Crystal & Symmetry & System & Method & Lowest Γ-point phonon frequency excluding acoustic modes (imaginary reported as negative) [cm⁻¹] \\
\hline
cubic CuAg & Fd$\bar{3}$m, no. 227 & - & PET-OMAD-S (machine-learned potential) & 71.01 \\
tetragonal CdZn$_2$STe$_2$ & I$\bar{4}$m2, no. 119 & uniaxial strain ∥ [001]: +1.5% & vdW-DF-C09 & 20.78 \\
TiGeTe & P4/nmm & - & DFT (PBEsol) & 96.74 \\
orthorhombic Ni$_2$AuZn & Cmmm, no. 65 & - & HSE06 hybrid DFT & 50.26 \\